Formula & Space group & Functional & Calculated minimum direct band gap [eV] \\
\hline
BeSO4 & I-4 & HSE & 9.52 \\